Computed values

* GaAgSc (P-62m, #189), (10-10) surface, t_film = 12.8 Å: DFT-HSE06 (remark: doubtful: it includes the strain energy of another functional's geometry) surface energy γ 1.40 J m⁻²
* Sn3ZnO4 (Fm-3m, #225), (110) surface: DFT-r2SCAN surface energy γ 0.40 J m⁻²
* Nb2CaSrO6 (I-42m, #121), (100) surface, t_film = 11.2 Å: HSE12s (remark: doubtful: it includes the strain energy of another functional's geometry) surface energy γ 1.35 J m⁻²
* Ho3PrS6 (P2_1/m, #11), (30-1) surface, top layer S, then 2 S: DFT-r2SCAN surface energy γ 0.68 J m⁻²
* kappa-CoMo4Hf9, (21-31) surface, NM calculation: DFT-r2SCAN surface energy γ 2.39 J m⁻²
* Cs2(N3)I (P4/mbm), (112) surface: r²SCAN+rVV10 surface energy γ 0.23 J m⁻²
* CoAg6F12 (R-3, #148), (0001) surface, top layer 3 F, then 3 F and 3 Ag: DFT-r2SCAN surface energy γ 0.22 J m⁻²
* orthorhombic antiperovskite Ba3SiO, (001) surface: r²SCAN+rVV10 surface energy γ 0.63 J m⁻²
* L12 Ir3Zr (Pm-3m, #221), (100) surface, top layer a half layer of Ir, then ZrIr: DFT-r2SCAN surface energy γ 3.00 J m⁻²
* ordered Ga0.5Al0.5Bi (P-4m2, #115), (100) surface: DFT-r2SCAN surface energy γ 0.44 J m⁻²
* W2Al (I4/mmm), (105) surface: DFT-r2SCAN surface energy γ 2.69 J m⁻²
* K2IrBr6 (C2/m), (001) surface, 11.9 Å film: DFT-r2SCAN surface energy γ 0.09 J m⁻²
* Be2Ti2C3 (R-3m, #166), (0001) surface: DFT-r2SCAN surface energy γ 1.88 J m⁻²
* Al5Sb3Te3 (I2_12_12_1, #24), (010) surface: r²SCAN+rVV10 surface energy γ 0.67 J m⁻²
* PtTa (Pmma, #51), (001) surface, t_film = 9.9 Å: rev-vdW-DF2 (remark: doubtful: it includes the strain energy of another functional's geometry) surface energy γ 2.73 J m⁻²
* Ir3Si4 (Pnma, #62), (010) surface: DFT-r2SCAN surface energy γ 1.72 J m⁻²
* Ga7Au4Y3 (Immm, #71), (112) surface: DFT-r2SCAN surface energy γ 1.04 J m⁻²
* Au6Zr2Sc (C2/m, #12), (100) surface, t_film = 8.6 Å: DFT-PBEsol surface energy γ 1.96 J m⁻²
* ordered Mg0.5Zn0.5Se (P-4m2, #115), (112) surface, top layer MgZnSe2, then MgZnSe2: r²SCAN+rVV10 surface energy γ 0.58 J m⁻²
* CrMgO4 (I4_1/a, #88), (105) surface, NM calculation: DFT-r2SCAN (remark: perhaps lowered by a distortion) surface energy γ 0.29 J m⁻²
* MnFe8 (I4/mmm), (001) surface: DFT-r2SCAN surface energy γ 1.79 J m⁻²
* MoTi2Sb (P4/mmm, #123), (110) surface, t_film = 4.8 Å: HISS (remark: doubtful: it includes the strain energy of another functional's geometry) surface energy γ 1.45 J m⁻²
* Ni3SnN (Pm-3m), (111) surface, no spin: DFT-r2SCAN surface energy γ 0.89 J m⁻²
* Ta2Mg2O7 (P-1, #2), (100) surface, top layer Mg, then O: DFT-r2SCAN surface energy γ 0.99 J m⁻²
* L12 ScPd3 (Pm-3m), (111) surface, ending in ScPd3 over ScPd3: DFT-r2SCAN surface energy γ 1.64 J m⁻²
* Ni3Si2 (Pmmn), (102) surface, no spin: DFT-r2SCAN surface energy γ 1.61 J m⁻²
* Co3RuLa2 (P6_3/mmc, #194), (10-10) surface, t_film = 4.4 Å: DFT-PBEsol surface energy γ 1.21 J m⁻²
* Cr2CdSeS3 (Imm2, #44), (103) surface: DFT-r2SCAN (remark: may be polar) surface energy γ 0.82 J m⁻²
* Ni4La3 (R-3, #148), (40-41) surface, NM calculation: DFT-r2SCAN (remark: perhaps lowered by a distortion) surface energy γ 0.91 J m⁻²
* InYSe3 (Cmc2_1, #36), (010) surface: r²SCAN+rVV10 surface energy γ 0.12 J m⁻²
* Al2AsSe (P4/mmm, #123), (110) surface: DFT-r2SCAN surface energy γ 0.37 J m⁻²
* ZnNiCoTi (F-43m, #216), (110) surface, t_film = 8.1 Å: DFT-r2SCAN surface energy γ 2.08 J m⁻²